| formula | symmetry | system | functional | remark | result |
|---|---|---|---|---|---|
| Ga in place of Al or In at the interface of In0.5Al0.5As on InP(001) | - | 1.43×10¹⁴ per cm² | DFT-r2SCAN | - | substitutional impurity energy on the indium site in the bulk region of InP, referenced to the principal interface site 0.03 eV; energy for In-site substitution in the seventh InP atomic plane with respect to the main interfacial site 0.02 eV; energy of the impurity replacing In in the third atomic layer of InP with respect to the main interface site 0.00 eV; relative energy E_rel at the indium site in the 1st atomic plane of InP (main interface site taken as zero) 0.01 eV; E(Al site, 2nd In0.5Al0.5As atomic layer) − E(main interface site) 0.07 eV; substitutional impurity energy on the aluminum site in the bulk region of In0.5Al0.5As, referenced to the principal interface site 0.07 eV |
| Sr12Zn6In | Im-3 | - | DFT-r2SCAN | - | interstitial electron count per f.u. 0.98 |
| Ag2AlF5 | - | slab cut parallel to the (010) plane, about 14 Å thick (on the ordered crystal's own axes), with Br for the outermost F | DFT-PBEsol | - | mean NN distance 2.027 angstrom; thickness t measured between outermost atomic centres 14.81 angstrom; minimum distance d_min from a substitution site to any atom in the rest of the slab 2.493 angstrom |
| Y2ScCBi | P4/mmm | - | DFT-r2SCAN | - | shortest Sc–C distance 2.29 angstrom; shortest Y–C distance 2.46 angstrom; shortest Y–Bi distance 3.36 angstrom |
| ordered Hg0.75Cd0.25F2 | Pm-3m | - | DFT-r2SCAN | - | distance to the convex hull 2 meV/atom; E_coh per atom 2.62 eV per atom; density 8.61 g cm⁻³; SOC-corrected formation energy -1.814 eV per atom |
| K2SrThTe4 | P2/m | - | r2SCAN+rVV10 shifted to the HSE06 gap | - | n (λ = 589 nm, E at 36° to c) 2.51; n(589 nm) at 18° from the a axis 2.74; refractive index along the b axis at 589 nm 2.75 |
| KDySe2 | R-3m | - | r2SCAN+rVV10 | 4f levels left out | distance to the convex hull 0.0 meV/atom; density 5.26 g cm⁻³ |
| Sc5Ga5Al2 | C2/m | - | DFT-r2SCAN | - | unscreened Drude plasma energy 2.90 eV; minimum Drude plasma frequency over polarization directions 2.54 eV; energy of the lowest plasmon mode 14.56 eV; solar absorptivity of the opaque material 44 %; visible light transmission (VLT) through a 10 nm film 25 %; width of the hyperbolic region 0.00 eV |
| C14 HfAl2 | P63/mmc | electrons | r2SCAN with spin–orbit coupling | The undoped crystal's own electrons and holes change the coefficient by 10 μV/K or more up to 10²¹ per cm³ at 300 K, up to 10²¹ at 600 K and up to 10²¹ at 900 K, and the second set's often at heavier doping and lower temperature too. Those values hang on the overlap, and on giving electrons and holes the same relaxation time. HSE06 gives these bands no gap | Seebeck coefficient (1e+18 cm⁻³ doping, 300 K) -12 uV/K; Seebeck coefficient (1e+19 cm⁻³ doping, 300 K) -12 uV/K; Seebeck coefficient (1e+20 cm⁻³ doping, 300 K) -16 uV/K; Seebeck coefficient (1e+21 cm⁻³ doping, 300 K) -31 uV/K |
| C15 LuFe2 | - | - | DFT-r2SCAN | - | principal component of the electric field gradient at the lutetium site 0.00 ×10²¹ V/m²; principal component of the electric field gradient at the iron site -4.97 ×10²¹ V/m²; asymmetry parameter of the electric field gradient at Fe 0.00 |
| C7H11N3O2S | P-1 | - | r2SCAN+rVV10 | - | elastic stiffness C11 66.1 GPa; elastic stiffness C12 4.8 GPa; elastic stiffness C13 7.5 GPa; elastic stiffness C22 23.1 GPa; elastic stiffness C23 6.5 GPa; elastic stiffness C33 35.9 GPa |
| Ta3WMo2 | P4/mmm | - | r2SCAN+SOC | - | average DOS within approximately ±0.2 eV of the Fermi level 0.699 states/eV per atom |